GdAlO3 perovskite by B3LYP => bulk modulus 193 GPa; vs measured: bulk modulus 203 GPa (perovskite, adiabatic aggregate value)